CdSnAs2 in R-3m | PBE+D2 | unit cell volume (hexagonal axes, Z = 3) 262.9 Å³ | volume per atom 21.91 Å³
C2Si3 in Imm2, no. 44 | PET-OMat-S (machine-learned potential) (remark: doubtful: it relaxed to a cell whose proportions differ from the given one's by over 8%) | volume of the conventional unit cell 243.9 Å³ | number of atoms in the cell 20
Ba2HfVO6 in I4/mmm, no. 139 | r2SCAN+U | conventional cell volume 268.0 Å³ | number of atoms in the cell 20 | volume per atom 13.40 Å³
MoTcCH in R3m, no. 160 | DFT-r2SCAN | cell volume V (hexagonal axes, 12 atoms) 109.7 Å³
BaSrTi2O6 in Fm-3m, no. 225 | MACE-MPA-0 (machine-learned potential) | unit-cell volume 508.0 Å³ | number of atoms in the cell 40
Pt2NiSn in P4/mmm, no. 123 | GAM | cell volume 62.44 Å³ | number of atoms in the cell 4 | volume per atom 15.61 Å³
Cu2HgGeTe2Se2 in C2, no. 5 | r2SCAN+rVV10 | unit cell volume (Z = 2) 407.2 Å³
Be3N2 in Ia-3, no. 206 | DFT-r2SCAN | unit cell volume 534.4 Å³ | number of atoms in the cell 80
Mg3S2Se in I-4m2, no. 119 | PET-MAD-S 1.6 (machine-learned potential) | volume of the conventional unit cell (Z = 2) 286.6 Å³
SbNbO4 in Pmn2_1, no. 31 | PBE+D3(BJ) | unit-cell volume 183.3 Å³ | number of atoms in the cell 12
Ag3VO4 in I-42m | r2SCAN+rVV10 | volume of the conventional unit cell (16 atoms) 238.2 Å³
Hf2Zr2CN3 in P4mm | DFT-r2SCAN | volume of the conventional unit cell 96.66 Å³ | number of formula units Z 1
PdCu2Al3 in P4/mmm, no. 123 | SevenNet-l3i5 (machine-learned potential) | unit cell volume (Z = 1) 82.26 Å³ | volume per atom 13.71 Å³
Ti2PtN in R-3m, no. 166 | HISS | unit cell volume (hexagonal axes) 148.8 Å³ | number of atoms in the cell 12
YNi3Zn2 in Cmmm, no. 65 | DFT-r2SCAN | unit cell volume (Z = 2) 172.0 Å³
Cd3SnSF6 in P1 | DFT-r2SCAN | volume of the unit cell (22 atoms) 353.5 Å³ | volume per atom 16.07 Å³
A-Nd2O3 | DFT-PBEsol | cell volume 72.73 Å³ | number of formula units Z 1
AgLi5AlSn in R3m, no. 160 | PET-OMAD-S (machine-learned potential) | unit cell volume (hexagonal axes) 398.5 Å³ | number of formula units Z 3
Sc6Ni8Ir8Si7 in Fm-3m, no. 225 | DFT-r2SCAN | cell volume V 1598 Å³ | number of formula units Z 4
HfVN2 in P-6m2, no. 187 | PET-OMAD-S (machine-learned potential) | unit cell volume (4 atoms) 39.35 Å³
LaNiC2 in Amm2, no. 38 | PBE+D3 | conventional cell volume 109.1 Å³ | number of atoms in the cell 8 | volume per atom 13.64 Å³
SrCo2Sb2 in I4/mmm | DFT-PBEsol | cell volume (Z = 2) 204.3 Å³ | volume per atom 20.43 Å³
half-Heusler MgCuSb | DFT (LDA) | volume of the conventional unit cell (Z = 4) 227.7 Å³
FeAlO4 in P2_1/c, no. 14 | HSE12s (remark: not the ground state) | unit cell volume (Z = 2) 106.4 Å³